Computed values

Calculations on rhombohedral PbSe (R-3m, no. 166) with BEEF-vdW (remark: doubtful: it relaxed to a cell whose proportions differ from the given one's by over 8%) yield a cell volume (hexagonal axes) of 440.9 Å³ and a number of formula units Z of 6.

Calculations on cubic HfMnF6 (Fm-3m, no. 225) with r²SCAN+U yield a unit cell volume of 556.2 Å³, a number of formula units Z of 4 and a volume per atom of 17.38 Å³.